At the PBE level, Al2PAs [P3m1] shows a conventional cell volume (8 atoms) of 177.3 Å³ and a volume per atom of 22.16 Å³. At the LDA level, Rb2SiH6 [Fm-3m] shows a unit-cell volume (36 atoms) of 476.9 Å³. According to LDA, SnHfSi2O8 [No. 10] has a unit cell volume (12 atoms) of 117.9 Å³ and a volume per atom of 9.826 Å³. At the PET-OMat-S+D3(BJ) (machine-learned potential) level, BiIn3S6 [No. 11] shows a volume of the conventional unit cell (Z = 2) of 457.3 Å³ and a volume per atom of 22.86 Å³. According to SevenNet-0 (machine-learned potential), Na2AuCuO4 [No. 38] has a unit cell volume (Z = 2) of 239.0 Å³. According to PBEsol, SrTaIr [No. 129] has a unit cell volume (6 atoms) of 149.6 Å³ and a volume per atom of 24.93 Å³. At the MACE-MPA-0 (machine-learned potential) level, Tl2Ag2SnS4 [No. 72] shows a volume of the conventional unit cell (36 atoms) of 944.1 Å³ and a volume per atom of 26.22 Å³. According to MACE-MPA-0+D3(BJ) (machine-learned potential), Zn2STe [No. 156] has a cell volume (4 atoms) of 94.78 Å³ and a volume per atom of 23.70 Å³.